Simulation summary

scheelite-type NaBiW2O8 (I-4) / r2SCAN / C11: 140 GPa / C12: 67.6 GPa / C13: 47.1 GPa / C33: 120 GPa / C44: 25.1 GPa / C66: 41.3 GPa
B20 CoSi (P213), -1% uniaxial strain along [111] / PBEsol / strain energy: 1.130 meV per atom / uniaxial tensile stress (negative in compression): -3.431 GPa
monoclinic Y6Ge2SbTe3 (C2/m) / r2SCAN+rVV10 / intraband plasma frequency: 2.94 eV / rms Fermi velocity ⟨v_F²⟩^(1/2): 6.83 ×10⁵ m/s / electrical resistivity times electron MFP: 39.5 ×10⁻¹⁶ Ω m² / ħω_p,min: 2.66 eV / ω_p,max: 3.16 eV / best-axis ρλ: 34.5 ×10⁻¹⁶ Ω m²
Ni2GaAlS5 (Pmma) / r2SCAN+rVV10 / atomic volume: 18.1 Å³ per atom